First-principles data

- GaCa2GeP (P21/m), p-type carriers: HSE06 + SOC thermoelectric power at room temperature and a carrier density of 1e+18 cm⁻³ 359 μV/K, thermoelectric power at room temperature and a carrier density of 1e+19 cm⁻³ 173 μV/K, thermoelectric power at room temperature and a carrier density of 1e+20 cm⁻³ 53 μV/K
- SnHfO4 (I41md), p-type carriers: r²SCAN + SOC thermoelectric power at room temperature and a carrier density of 1e+18 cm⁻³ 569 μV/K, thermoelectric power at room temperature and a carrier density of 1e+19 cm⁻³ 372 μV/K, thermoelectric power at room temperature and a carrier density of 1e+20 cm⁻³ 185 μV/K, thermoelectric power at room temperature and a carrier density of 1e+21 cm⁻³ 54 μV/K
- layered perovskite Ti3La2K2O10, p-type carriers: HSE06 + SOC thermoelectric power at room temperature and a carrier density of 1e+18 cm⁻³ 740 μV/K, thermoelectric power at room temperature and a carrier density of 1e+19 cm⁻³ 542 μV/K, thermoelectric power at room temperature and a carrier density of 1e+20 cm⁻³ 344 μV/K, thermoelectric power at room temperature and a carrier density of 1e+21 cm⁻³ 154 μV/K
- DyCsS2 (R-3m), conduction electrons: r²SCAN + SOC thermoelectric power at room temperature and a carrier density of 1e+18 cm⁻³ -512 μV/K, thermoelectric power at room temperature and a carrier density of 1e+19 cm⁻³ -316 μV/K, thermoelectric power at room temperature and a carrier density of 1e+20 cm⁻³ -138 μV/K, thermoelectric power at room temperature and a carrier density of 1e+21 cm⁻³ -36 μV/K
- wurtzite-stannite ZnCu2GeS4 (Pmn21), p-type carriers: HSE06 + SOC thermoelectric power at room temperature and a carrier density of 1e+18 cm⁻³ 486 μV/K, thermoelectric power at room temperature and a carrier density of 1e+19 cm⁻³ 291 μV/K, thermoelectric power at room temperature and a carrier density of 1e+20 cm⁻³ 124 μV/K, thermoelectric power at room temperature and a carrier density of 1e+21 cm⁻³ 57 μV/K
- hexagonal WO3 (P6/mmm), holes: r²SCAN + SOC (remark: The undoped crystal's own electrons and holes change the coefficient by 10 μV/K or more up to 10¹⁸ per cm³ at 600 K and up to 10¹⁹ at 900 K, and the second set's often at heavier doping and lower temperature too. Those values, of which some even have their sign reversed, hang on the gap, and on giving electrons and holes the same relaxation time. r2SCAN usually makes a gap too narrow. HSE06 gives these bands a gap of 1.68 eV) thermoelectric power at room temperature and a carrier density of 1e+18 cm⁻³ 722 μV/K, thermoelectric power at room temperature and a carrier density of 1e+19 cm⁻³ 524 μV/K, thermoelectric power at room temperature and a carrier density of 1e+20 cm⁻³ 326 μV/K, thermoelectric power at room temperature and a carrier density of 1e+21 cm⁻³ 133 μV/K
- CuLi3O3 (P42/mnm), conduction electrons: r²SCAN + SOC thermoelectric power at room temperature and a carrier density of 1e+18 cm⁻³ -626 μV/K, thermoelectric power at room temperature and a carrier density of 1e+19 cm⁻³ -429 μV/K, thermoelectric power at room temperature and a carrier density of 1e+20 cm⁻³ -237 μV/K, thermoelectric power at room temperature and a carrier density of 1e+21 cm⁻³ -85 μV/K
- Y3NTe3 (P21/c), holes: r²SCAN + SOC thermoelectric power at room temperature and a carrier density of 1e+18 cm⁻³ 387 μV/K, thermoelectric power at room temperature and a carrier density of 1e+19 cm⁻³ 200 μV/K, thermoelectric power at room temperature and a carrier density of 1e+20 cm⁻³ 67 μV/K, thermoelectric power at room temperature and a carrier density of 1e+21 cm⁻³ 30 μV/K
- CdI2-type HfS2, conduction electrons: HSE06 + SOC thermoelectric power at room temperature and a carrier density of 1e+18 cm⁻³ -605 μV/K, thermoelectric power at room temperature and a carrier density of 1e+19 cm⁻³ -408 μV/K, thermoelectric power at room temperature and a carrier density of 1e+20 cm⁻³ -221 μV/K, thermoelectric power at room temperature and a carrier density of 1e+21 cm⁻³ -84 μV/K
- Be2NaRb3F8 (P-3m1), p-type carriers: HSE06 + SOC (remark: The holes are so heavy that they may hop rather than move in bands, which the calculation assumes) thermoelectric power at room temperature and a carrier density of 1e+18 cm⁻³ 805 μV/K, thermoelectric power at room temperature and a carrier density of 1e+19 cm⁻³ 606 μV/K, thermoelectric power at room temperature and a carrier density of 1e+20 cm⁻³ 408 μV/K, thermoelectric power at room temperature and a carrier density of 1e+21 cm⁻³ 211 μV/K
- NbTaO5 (Cc), conduction electrons: r²SCAN + SOC thermoelectric power at room temperature and a carrier density of 1e+18 cm⁻³ -543 μV/K, thermoelectric power at room temperature and a carrier density of 1e+19 cm⁻³ -346 μV/K, thermoelectric power at room temperature and a carrier density of 1e+20 cm⁻³ -165 μV/K, thermoelectric power at room temperature and a carrier density of 1e+21 cm⁻³ -63 μV/K
- Al12CaSi4O27 (P-3), conduction electrons: HSE06 + SOC thermoelectric power at room temperature and a carrier density of 1e+18 cm⁻³ -381 μV/K, thermoelectric power at room temperature and a carrier density of 1e+19 cm⁻³ -194 μV/K, thermoelectric power at room temperature and a carrier density of 1e+20 cm⁻³ -63 μV/K
- Al4CdAs4Se (R3m), p-type carriers: HSE06 + SOC thermoelectric power at room temperature and a carrier density of 1e+18 cm⁻³ 440 μV/K, thermoelectric power at room temperature and a carrier density of 1e+19 cm⁻³ 254 μV/K, thermoelectric power at room temperature and a carrier density of 1e+20 cm⁻³ 116 μV/K, thermoelectric power at room temperature and a carrier density of 1e+21 cm⁻³ 50 μV/K
- willemite-type Zn2GeO4, conduction electrons: r²SCAN + SOC thermoelectric power at room temperature and a carrier density of 1e+18 cm⁻³ -341 μV/K, thermoelectric power at room temperature and a carrier density of 1e+19 cm⁻³ -158 μV/K, thermoelectric power at room temperature and a carrier density of 1e+20 cm⁻³ -44 μV/K
- Ag3TiF7 (R3m), holes: r²SCAN + SOC (remark: The holes are so heavy that they may hop rather than move in bands, which the calculation assumes) thermoelectric power at room temperature and a carrier density of 1e+18 cm⁻³ 875 μV/K, thermoelectric power at room temperature and a carrier density of 1e+19 cm⁻³ 676 μV/K, thermoelectric power at room temperature and a carrier density of 1e+20 cm⁻³ 478 μV/K, thermoelectric power at room temperature and a carrier density of 1e+21 cm⁻³ 279 μV/K
- Cs3TiF7 (P4/mbm), holes: HSE06 + SOC thermoelectric power at room temperature and a carrier density of 1e+18 cm⁻³ 797 μV/K, thermoelectric power at room temperature and a carrier density of 1e+19 cm⁻³ 599 μV/K, thermoelectric power at room temperature and a carrier density of 1e+20 cm⁻³ 400 μV/K, thermoelectric power at room temperature and a carrier density of 1e+21 cm⁻³ 198 μV/K
- CdC2H3PO3·H2O (Pmn21), conduction electrons: r²SCAN + SOC thermoelectric power at room temperature and a carrier density of 1e+18 cm⁻³ -661 μV/K, thermoelectric power at room temperature and a carrier density of 1e+19 cm⁻³ -463 μV/K, thermoelectric power at room temperature and a carrier density of 1e+20 cm⁻³ -269 μV/K, thermoelectric power at room temperature and a carrier density of 1e+21 cm⁻³ -88 μV/K
- Cd3MgO4 (Cmmm), conduction electrons: r²SCAN + SOC (remark: The undoped crystal's own electrons and holes change the coefficient by 10 μV/K or more up to 10¹⁸ per cm³ at 600 K and up to 10¹⁹ at 900 K, and the second set's often at heavier doping and lower temperature too. Those values hang on the gap, and on giving electrons and holes the same relaxation time. r2SCAN usually makes a gap too narrow. HSE06 gives these bands a gap of 1.33 eV) thermoelectric power at room temperature and a carrier density of 1e+18 cm⁻³ -285 μV/K, thermoelectric power at room temperature and a carrier density of 1e+19 cm⁻³ -114 μV/K, thermoelectric power at room temperature and a carrier density of 1e+20 cm⁻³ -30 μV/K
- Sn5TeS4 (C2/m), p-type carriers: HSE06 + SOC thermoelectric power at room temperature and a carrier density of 1e+19 cm⁻³ 111 μV/K, thermoelectric power at room temperature and a carrier density of 1e+20 cm⁻³ 45 μV/K
- Pd2YSb (Fm-3m), p-type carriers: r²SCAN + SOC (remark: The undoped crystal's own electrons and holes change the coefficient by 10 μV/K or more up to 10²¹ per cm³ at 300 K, up to 10²¹ at 600 K and up to 10²¹ at 900 K, and the second set's often at heavier doping and lower temperature too. Those values, of which some even have their sign reversed, hang on the overlap, and on giving electrons and holes the same relaxation time. HSE06 gives these bands no gap) thermoelectric power at room temperature and a carrier density of 1e+18 cm⁻³ -6 μV/K, thermoelectric power at room temperature and a carrier density of 1e+19 cm⁻³ -6 μV/K, thermoelectric power at room temperature and a carrier density of 1e+20 cm⁻³ -6 μV/K, thermoelectric power at room temperature and a carrier density of 1e+21 cm⁻³ -11 μV/K
- BiTeS (C2/m), p-type carriers: r²SCAN + SOC (remark: The undoped crystal's own electrons and holes change the coefficient by 10 μV/K or more up to 10²⁰ per cm³ at 300 K, up to 10²⁰ at 600 K and up to 10²¹ at 900 K, and the second set's often at heavier doping and lower temperature too. Those values, of which some even have their sign reversed, hang on the overlap, and on giving electrons and holes the same relaxation time. r2SCAN can close a real gap. HSE06 gives these bands no gap) thermoelectric power at room temperature and a carrier density of 1e+18 cm⁻³ -77 μV/K, thermoelectric power at room temperature and a carrier density of 1e+19 cm⁻³ -74 μV/K, thermoelectric power at room temperature and a carrier density of 1e+20 cm⁻³ -32 μV/K, thermoelectric power at room temperature and a carrier density of 1e+21 cm⁻³ 19 μV/K
- BiSbS3 (Pnma), conduction electrons: HSE06 + SOC thermoelectric power at room temperature and a carrier density of 1e+18 cm⁻³ -465 μV/K, thermoelectric power at room temperature and a carrier density of 1e+19 cm⁻³ -273 μV/K, thermoelectric power at room temperature and a carrier density of 1e+20 cm⁻³ -114 μV/K
- cubic Zr3N4, p-type carriers: r²SCAN + SOC (remark: The undoped crystal's own electrons and holes change the coefficient by 10 μV/K or more up to 10¹⁸ per cm³ at 900 K, and the second set's often at heavier doping and lower temperature too. Those values hang on the gap, and on giving electrons and holes the same relaxation time. r2SCAN usually makes a gap too narrow. HSE06 gives these bands a gap of 1.53 eV) thermoelectric power at room temperature and a carrier density of 1e+18 cm⁻³ 531 μV/K, thermoelectric power at room temperature and a carrier density of 1e+19 cm⁻³ 336 μV/K, thermoelectric power at room temperature and a carrier density of 1e+20 cm⁻³ 163 μV/K, thermoelectric power at room temperature and a carrier density of 1e+21 cm⁻³ 53 μV/K
- wurtzstannite HgCu2GeS4, conduction electrons: HSE06 + SOC thermoelectric power at room temperature and a carrier density of 1e+18 cm⁻³ -257 μV/K, thermoelectric power at room temperature and a carrier density of 1e+19 cm⁻³ -97 μV/K, thermoelectric power at room temperature and a carrier density of 1e+20 cm⁻³ -27 μV/K
- VNdO4 (I41/amd), conduction electrons: r²SCAN + SOC thermoelectric power at room temperature and a carrier density of 1e+18 cm⁻³ -508 μV/K, thermoelectric power at room temperature and a carrier density of 1e+19 cm⁻³ -312 μV/K, thermoelectric power at room temperature and a carrier density of 1e+20 cm⁻³ -135 μV/K, thermoelectric power at room temperature and a carrier density of 1e+21 cm⁻³ -36 μV/K
- HgMg2S3 (Fdd2), conduction electrons: r²SCAN + SOC thermoelectric power at room temperature and a carrier density of 1e+18 cm⁻³ -326 μV/K, thermoelectric power at room temperature and a carrier density of 1e+19 cm⁻³ -146 μV/K, thermoelectric power at room temperature and a carrier density of 1e+20 cm⁻³ -41 μV/K
- Ag2BaSiSeS3 (P1), p-type carriers: r²SCAN + SOC thermoelectric power at room temperature and a carrier density of 1e+18 cm⁻³ 393 μV/K, thermoelectric power at room temperature and a carrier density of 1e+19 cm⁻³ 204 μV/K, thermoelectric power at room temperature and a carrier density of 1e+20 cm⁻³ 65 μV/K
- Cu2Nd4O7 (C2/m), conduction electrons: HSE06 hybrid DFT thermoelectric power at room temperature and a carrier density of 1e+18 cm⁻³ -401 μV/K, thermoelectric power at room temperature and a carrier density of 1e+19 cm⁻³ -210 μV/K, thermoelectric power at room temperature and a carrier density of 1e+20 cm⁻³ -67 μV/K, thermoelectric power at room temperature and a carrier density of 1e+21 cm⁻³ -58 μV/K
- AuLaO (P4/nmm), conduction electrons: r²SCAN + SOC (remark: The undoped crystal's own electrons and holes change the coefficient by 10 μV/K or more up to 10¹⁹ per cm³ at 600 K and up to 10¹⁹ at 900 K, and the second set's often at heavier doping and lower temperature too. Those values hang on the gap, and on giving electrons and holes the same relaxation time. r2SCAN usually makes a gap too narrow. HSE06 gives these bands a gap of 0.34 eV) thermoelectric power at room temperature and a carrier density of 1e+18 cm⁻³ -540 μV/K, thermoelectric power at room temperature and a carrier density of 1e+19 cm⁻³ -341 μV/K, thermoelectric power at room temperature and a carrier density of 1e+20 cm⁻³ -143 μV/K, thermoelectric power at room temperature and a carrier density of 1e+21 cm⁻³ -18 μV/K
- vacancy-ordered double perovskite PdRb2Br6, conduction electrons: HSE06 + SOC thermoelectric power at room temperature and a carrier density of 1e+18 cm⁻³ -478 μV/K, thermoelectric power at room temperature and a carrier density of 1e+19 cm⁻³ -284 μV/K, thermoelectric power at room temperature and a carrier density of 1e+20 cm⁻³ -114 μV/K, thermoelectric power at room temperature and a carrier density of 1e+21 cm⁻³ -29 μV/K
- BaZnBO3F (P-6), p-type carriers: r²SCAN + SOC thermoelectric power at room temperature and a carrier density of 1e+18 cm⁻³ 683 μV/K, thermoelectric power at room temperature and a carrier density of 1e+19 cm⁻³ 486 μV/K, thermoelectric power at room temperature and a carrier density of 1e+20 cm⁻³ 296 μV/K, thermoelectric power at room temperature and a carrier density of 1e+21 cm⁻³ 147 μV/K
- NbTaCaO6 (P-31c), p-type carriers: r²SCAN + SOC thermoelectric power at room temperature and a carrier density of 1e+18 cm⁻³ 751 μV/K, thermoelectric power at room temperature and a carrier density of 1e+19 cm⁻³ 553 μV/K, thermoelectric power at room temperature and a carrier density of 1e+20 cm⁻³ 355 μV/K, thermoelectric power at room temperature and a carrier density of 1e+21 cm⁻³ 164 μV/K